First-principles data

r2SCAN + SOC gives Sr3Al2Si2 [Immm] (remark: The undoped crystal's own electrons and holes change the coefficient by 10 μV/K or more up to 10²¹ per cm³ at 300 K, up to 10²¹ at 600 K and up to 10²¹ at 900 K, and the second set's often at heavier doping and lower temperature too. Those values, of which some even have their sign reversed, hang on the overlap, and on giving electrons and holes the same relaxation time. r2SCAN can close a real gap. HSE06 gives these bands no gap) a undoped conductivity over relaxation time (300 K) of 110 ×10¹⁸ per Ω m s, a undoped conductivity over relaxation time (600 K) of 110 ×10¹⁸ per Ω m s and a undoped conductivity over relaxation time (900 K) of 110 ×10¹⁸ per Ω m s.
HSE06 + SOC predicts that MoTe4Br [P-1] has a undoped conductivity over relaxation time (600 K) of 4.7e-05 ×10¹⁸ per Ω m s and a undoped conductivity over relaxation time (900 K) of 0.0051 ×10¹⁸ per Ω m s.
r2SCAN + SOC predicts that LaAuO [P4/nmm] (remark: The undoped crystal's own electrons and holes change the coefficient by 10 μV/K or more up to 10¹⁹ per cm³ at 600 K and up to 10²⁰ at 900 K, and the second set's often at heavier doping and lower temperature too. Those values, of which some even have their sign reversed, hang on the gap, and on giving electrons and holes the same relaxation time. r2SCAN usually makes a gap too narrow. HSE06 gives these bands a gap of 0.34 eV) has a undoped conductivity over relaxation time (300 K) of 0.00098 ×10¹⁸ per Ω m s, a undoped conductivity over relaxation time (600 K) of 0.18 ×10¹⁸ per Ω m s and a undoped conductivity over relaxation time (900 K) of 1.3 ×10¹⁸ per Ω m s.
HSE06 + SOC gives β-AuSe a undoped conductivity over relaxation time (third, 300 K) of 0.030 ×10¹⁸ per Ω m s, a undoped conductivity over relaxation time (third, 600 K) of 0.40 ×10¹⁸ per Ω m s and a undoped conductivity over relaxation time (third, 900 K) of 1.3 ×10¹⁸ per Ω m s.
r2SCAN + SOC gives Cd5ZnO6 [C2/m] (remark: The undoped crystal's own electrons and holes change the coefficient by 10 μV/K or more up to 10¹⁹ per cm³ at 300 K, up to 10²⁰ at 600 K and up to 10²⁰ at 900 K, and the second set's often at heavier doping and lower temperature too. Those values, of which some even have their sign reversed, hang on the gap, and on giving electrons and holes the same relaxation time. r2SCAN usually makes a gap too narrow. HSE06 gives these bands a gap of 1.02 eV) a undoped conductivity over relaxation time (third, 300 K) of 0.092 ×10¹⁸ per Ω m s, a undoped conductivity over relaxation time (third, 600 K) of 1.4 ×10¹⁸ per Ω m s and a undoped conductivity over relaxation time (third, 900 K) of 4.1 ×10¹⁸ per Ω m s.
HSE06 + SOC gives Ag3SnP7 [P21/m] a undoped conductivity over relaxation time (600 K) of 0.00020 ×10¹⁸ per Ω m s and a undoped conductivity over relaxation time (900 K) of 0.013 ×10¹⁸ per Ω m s.
r2SCAN + SOC predicts that CuBe2GaTe4 [I-42m] (remark: The undoped crystal's own electrons and holes change the coefficient by 10 μV/K or more up to 10¹⁸ per cm³ at 900 K, and the second set's often at heavier doping and lower temperature too. Those values hang on the gap, and on giving electrons and holes the same relaxation time. r2SCAN usually makes a gap too narrow. HSE06 gives these bands a gap of 1.37 eV) has a undoped conductivity over relaxation time (600 K) of 0.00051 ×10¹⁸ per Ω m s and a undoped conductivity over relaxation time (900 K) of 0.017 ×10¹⁸ per Ω m s.
HSE06 + SOC predicts that ZnSnAsP [I212121] has a undoped conductivity over relaxation time (600 K) of 4.8e-05 ×10¹⁸ per Ω m s and a undoped conductivity over relaxation time (900 K) of 0.0037 ×10¹⁸ per Ω m s.
HSE06 + SOC predicts that AgZnInSe3 [Cm] has a undoped conductivity over relaxation time (600 K) of 0.00065 ×10¹⁸ per Ω m s and a undoped conductivity over relaxation time (900 K) of 0.022 ×10¹⁸ per Ω m s.
HSE06 + SOC gives Y2Ti2O5Se2 [I4/mmm] a undoped conductivity over relaxation time (600 K) of 0.00013 ×10¹⁸ per Ω m s and a undoped conductivity over relaxation time (900 K) of 0.0080 ×10¹⁸ per Ω m s.
r2SCAN + SOC predicts that CuInTe2 [I-42d] (remark: The undoped crystal's own electrons and holes change the coefficient by 10 μV/K or more up to 10¹⁸ per cm³ at 600 K and up to 10¹⁹ at 900 K, and the second set's often at heavier doping and lower temperature too. Those values, of which some even have their sign reversed, hang on the gap, and on giving electrons and holes the same relaxation time. r2SCAN usually makes a gap too narrow. HSE06 gives these bands a gap of 0.80 eV) has a undoped conductivity over relaxation time (300 K) of 0.0029 ×10¹⁸ per Ω m s, a undoped conductivity over relaxation time (600 K) of 0.13 ×10¹⁸ per Ω m s and a undoped conductivity over relaxation time (900 K) of 0.57 ×10¹⁸ per Ω m s.
r2SCAN + SOC predicts that HgGa4Sb4Te [R3m] (remark: The undoped crystal's own electrons and holes change the coefficient by 10 μV/K or more up to 10¹⁸ per cm³ at 300 K, up to 10¹⁹ at 600 K and up to 10¹⁹ at 900 K, and the second set's often at heavier doping and lower temperature too. Those values, of which some even have their sign reversed, hang on the gap, and on giving electrons and holes the same relaxation time. r2SCAN can close a real gap. HSE06 gives these bands a gap of 0.34 eV) has a undoped conductivity over relaxation time (a, 300 K) of 0.27 ×10¹⁸ per Ω m s, a undoped conductivity over relaxation time (a, 600 K) of 0.86 ×10¹⁸ per Ω m s, a undoped conductivity over relaxation time (a, 900 K) of 2.1 ×10¹⁸ per Ω m s and a undoped conductivity over relaxation time (c, 600 K) of 0.49 ×10¹⁸ per Ω m s.
HSE06 + SOC gives CdGaAsS [R3m] a undoped conductivity over relaxation time (900 K) of 0.0011 ×10¹⁸ per Ω m s.
r2SCAN + SOC predicts that CaAgSb [Pnma] (remark: The undoped crystal's own electrons and holes change the coefficient by 10 μV/K or more up to 10¹⁸ per cm³ at 300 K, up to 10¹⁹ at 600 K and up to 10¹⁹ at 900 K, and the second set's often at heavier doping and lower temperature too. Those values hang on the gap, and on giving electrons and holes the same relaxation time. r2SCAN usually makes a gap too narrow. HSE06 gives these bands a gap of 0.33 eV) has a undoped conductivity over relaxation time (300 K) of 0.20 ×10¹⁸ per Ω m s, a undoped conductivity over relaxation time (600 K) of 1.3 ×10¹⁸ per Ω m s and a undoped conductivity over relaxation time (900 K) of 3.2 ×10¹⁸ per Ω m s.
r2SCAN + SOC gives Tb3WB7 [Cmcm] (remark: The undoped crystal's own electrons and holes change the coefficient by 10 μV/K or more up to 10²¹ per cm³ at 300 K, up to 10²¹ at 600 K and up to 10²¹ at 900 K, and the second set's often at heavier doping and lower temperature too. Those values, of which some even have their sign reversed, hang on the overlap, and on giving electrons and holes the same relaxation time. r2SCAN can close a real gap. In the DFT code and without spin-orbit coupling, HSE06 gives these bands no gap) a undoped conductivity over relaxation time (300 K) of 39 ×10¹⁸ per Ω m s, a undoped conductivity over relaxation time (600 K) of 50 ×10¹⁸ per Ω m s and a undoped conductivity over relaxation time (900 K) of 60 ×10¹⁸ per Ω m s.
r2SCAN + SOC gives Sc2O2Se [P63/mmc] a undoped conductivity over relaxation time (900 K) of 0.0017 ×10¹⁸ per Ω m s.